DFT results

Al(Zn) (site 3 of 3) in Ba2PdZn4Ge3 (barium palladium zinc germanide) in #21 (1 in 12) was studied in DFT-HSE06, where its DOS near E_F (about ±0.4 eV) equals 0.226 states/eV per atom. Within r2SCAN+D3(BJ), Mo3S5Se in P3m1 is found to have a m_e* of 0.63 m0. KNaTl2I4 (potassium sodium thallium iodide) in #10 was studied in MACE-MPA-0 (machine-learned potential), where its lowest ω_opt(Γ) (< 0 if imaginary) equals 22.36 cm^-1. Within DFT-r2SCAN, IrIn6 intermetallic in #123 is found to have an atomic volume of 24.1 Å^3/atom. Cs2Mg3Te4 (cesium magnesium telluride) in #72 (temperature: 300, mass of: Mg, mass: 112.4) was studied in Boltzmann equation in r2SCAN+rVV10, with Mg's mass set to 112.4, where its κ_l,avg (300 K, BTE, r2SCAN, mass of one element modified) equals 0.74 W m⁻¹ K⁻¹, its largest principal value of the r2SCAN BTE lattice thermal conductivity tensor at 300 K with the mass of one element artificially altered equals 0.88 W m⁻¹ K⁻¹, its lowest directional κ_L at 300 K (r2SCAN, phonon BTE, mass of one element altered) equals 0.56 W m⁻¹ K⁻¹, its lattice thermal conductivity anisotropy κ_max/κ_min at 300 K with one element's mass changed (BTE, r2SCAN) equals 1.57, its orientationally averaged lattice thermal conductivity κ_l at 300 K with monoisotopic elements and mass substitution on one species (Peierls–Boltzmann equation, r2SCAN) equals 0.75 W m⁻¹ K⁻¹ and its r²SCAN BTE mode-averaged phonon linewidth normalized by frequency at 300 K with mass substitution on one element equals 2.05 %. Within DFT-r2SCAN, a (101)-oriented surface of Ag3Sn intermetallic in #139 (terminated by a half layer of Sn over Ag) is found to have an E_vac − E_F of 4.44 eV. Within r2SCAN+U, La2NiGeO6 in P21/c is found to have a T_N of 10 K, a T_MFA of 21 K, a paramagnetic Curie–Weiss temperature of -50 K, a magnon bandwidth W of 9.4 meV and a spin-wave velocity v_sw (maximum) of 5.6 km s⁻¹. Within DFT-HSE06, Mn2GeBr6 in #12 is found to have a largest on-site spin moment of 4.563 Bohr magnetons. Within DFT-HSE06, Ba2RuZnN (barium ruthenium zinc nitride) in #123 is found to have a DOS near E_F (about ±0.4 eV) of 0.459 states/eV per atom. H(i) in glassy germanium-oxygen (33.3 at.% Ge and 66.7 at.% O) (mean over sites, Fermi level at the valence band's top, against H2 molecules) was studied in DFT-r2SCAN (remark: the same calculation in HSE06 failed its lab check; a learned potential made the glass), where its formation energy of the defect with charge +1 equals -2.67 eV, its formation energy of the defect with charge 0 equals 0.64 eV and its formation energy of the defect with charge -1 equals 3.65 eV. SrB2Se6 in #36 was studied in DFT-r2SCAN, where its hole polaron coupling constant α equals 2.8 and its electron Fröhlich coupling constant equals 1.9. Within DFT-r2SCAN, La2NiSi3 (lanthanum nickel silicide) in #191 is found to have a D(E_F) of 0.55 per eV per atom. Within DFT-HSE06, Rb2Ir3NbO12 (rubidium iridium niobium oxide) in #5 is found to have a maximum absolute site-projected moment within Ir spheres of 1.01 Bohr magnetons and a maximum absolute site-projected moment within O spheres of 0.32 Bohr magnetons. YScTe2Se2 in #15 (temperature: 600, bands: hse06, carriers: electrons, doping: 19) was studied in AMSET without the carriers' screening of phonons (r2SCAN's bands fitted to HSE06's, with spin-orbit coupling), where its n-type carrier mobility at 600 K computed with AMSET equals 27 cm²/Vs, its AMSET electron mobility along the second-best axis at 600 K equals 3 cm²/Vs, its polar optical phonon (POP) fraction of intrinsic electron scattering at 600 K equals 69 %, its Fröhlich scattering rate for electrons in the pristine material at 600 K equals 166.8 per ps, its electron drift mobility μ computed using AMSET at a carrier density of 10¹⁹ cm⁻³ and 600 K equals 25 cm²/Vs and its AMSET n-type conductivity at 600 K for n = 10¹⁹ cm⁻³ equals 40 S/cm. Within r2SCAN and PBEsol+U, Zn2GaCr3Se8 (zinc gallium chromium selenide) in #166 is found to have a frequency of the highest polar LO mode of 296 cm^-1. SrIrPd2Al4 intermetallic in #166 was studied in DFT-r2SCAN, where its plasma frequency ω_p equals 4.48 eV, its rms Fermi velocity ⟨v_F²⟩^(1/2) equals 5.47 ×10⁵ m/s, its figure of merit ρ_0λ equals 15.8 ×10⁻¹⁶ Ω m², its minimum plasma frequency equals 2.78 eV, its maximum Drude plasma frequency equals 5.12 eV and its ρ_0λ along the best axis equals 13.0 ×10⁻¹⁶ Ω m². Within DFT-r2SCAN, VFeCoGe (vanadium iron cobalt germanide) in #216 is found to have a plasma frequency ω_p of 1.99 eV, an rms Fermi velocity ⟨v_F²⟩^(1/2) of 2.48 ×10⁵ m/s, a figure of merit ρ_0λ of 30.8 ×10⁻¹⁶ Ω m² and a spin polarisation of the current of 94 %. K2Po(OH)6 in #148 was studied in DFT-r2SCAN, where its principal component of the electric field gradient at the oxygen site equals 9.78 ×10²¹ V/m², its η_Q(O) equals 0.79, its magnitude of e²qQ/h at the O site equals 6.05 MHz, its highest NQR transition frequency for O equals 1.66 MHz, its principal component of the electric field gradient at the hydrogen site equals 3.48 ×10²¹ V/m² and its η_Q(H) equals 0.04. Within DFT-HSE06, Ba3(CO3)Cl4 in Pnma is found to have a calculated band gap of 6.51 eV. Within r2SCAN+U, Mg6ZnMnO8 in P4/mmm (at 600 K) is found to have an ω at 50% κ_ph accumulation (100 nm grains) of 126 cm^-1 and an ω at 90% κ_ph accumulation (100 nm grains) of 373 cm^-1. Within DFT-PBEsol, Zr6Ti4AgPd in I4/mmm is found to have a c33 of 134.6 GPa, a c44 of 62.81 GPa, a Poisson's ratio from the Hill-averaged bulk and shear moduli of 0.347, a longitudinal wave velocity of the polycrystalline aggregate of 4.894 km s⁻¹, a transverse wave speed c_T in a polycrystalline solid of 2.368 km s⁻¹ and a θ_D^el of 295.9 K. Within r2SCAN with HSE06 band edges, As on N's site in Mg2AsN3 in Cmc21 (site 8b at 0.15 0.19 0.41) (remark: further charges may be stable) is found to have a ZPL energy for electron capture by the +1 charge state of 2.97 eV, a relaxation energy for electron capture in charge state +1 of 0.54 eV, a ⟨ħω⟩ (e⁻ capture, initial q = +1) of 62 meV, a lower-bound Huang-Rhys factor for capture of an electron by the defect with charge +1 of 8.7, a classical NMP barrier (e⁻ capture, initial charge state +1) of 2.72 eV and a photoluminescence peak energy for radiative recombination of a conduction-band electron with the defect in charge state +1 of 2.43 eV. Within r2SCAN+U, CoIn2O4 (cobalt indium oxide) in #227 (at 600 K) is found to have a κ_L of 10 W m⁻¹ K⁻¹, a monoisotopic lattice thermal conductivity of 10 W m⁻¹ K⁻¹, a lattice thermal conductivity of a polycrystal with 100 nm grains of 5.3 W m⁻¹ K⁻¹, a lattice thermal diffusivity (D_lat) of 3.3 mm²/s, an isochoric volumetric heat capacity of 3.05 MJ/(m³ K) and a heat-capacity-weighted relative anharmonic linewidth (% of phonon frequency) of 3.1. a (111)-oriented L21 Zr2TiAl surface (terminated by Ti over Zr) was studied in DFT-r2SCAN, where its E_vac − E_F equals 3.61 eV. Within DFT-HSE06, NaLiNbBr6 (sodium lithium niobium bromide) in #163 is found to have a calculated band gap of 1.28 eV. Electrons in 2H-MoSe2 in P63/mmc was studied in HSE06+SOC, where its Seebeck coefficient at 600 K and a carrier concentration of 1e+18 cm⁻³ equals -689 μV/K, its Seebeck coefficient at 600 K and a carrier concentration of 1e+19 cm⁻³ equals -491 μV/K, its Seebeck coefficient at 600 K and a carrier concentration of 1e+20 cm⁻³ equals -298 μV/K and its Seebeck coefficient at 600 K and a carrier concentration of 1e+21 cm⁻³ equals -132 μV/K. Within r2SCAN+U, MgNiCo3O8 in R-3m (at 300 K) is found to have a median free path ℓ of the phonons that carry heat of 58 nm, a median v_g of heat-carrying phonons of 4.2 km s⁻¹ and a median phonon lifetime (heat-carrying modes) of 13 ps. Within r2SCAN+U, TlMnVF6 (thallium manganese vanadium fluoride) in #5 is found to have a hull distance of 38 meV per atom, a crystallographic density D_x of 4.56 g/cm³ and a formation energy with SOC of -2.809 eV atom⁻¹. C14H15ClN2OPd in #2 was studied in r2SCAN+rVV10, where its 2p-projected electron count per N site in the occupied bands equals 3.4, its DOS-weighted average of E − E_VBM over occupied N 2p states equals -5.71 eV, its 1s-projected electron count per H site in the occupied bands equals 0.6, its DOS-weighted average of E − E_VBM over occupied H 1s states equals -5.88 eV, its 4d-projected electron count per Pd site in the occupied bands equals 8.8 and its DOS-weighted average of E − E_VBM over occupied Pd 4d states equals -1.68 eV. Within DFT-r2SCAN, MgO in Ibam (at 300 K) is found to have a 3rd-order/2nd-order force ratio in percent for thermal displacements with classical statistics of 15, a four-phonon percentage of the total scattering rate of heat-carrying phonons of 4 and a percentage contribution of tunneling to thermal conductivity of 3. Within DFT-r2SCAN, Y4S3 (yttrium sulfide) in #65 (face: (2 0 1)) is found to have a minimum surface energy among terminations of the (201) plane of 0.74 J/m2 and a Φ_(201) (most stable termination) of 2.56 eV. Within DFT-HSE06, C19H16N2OS in #1 is found to have a calculated band gap of 2.82 eV.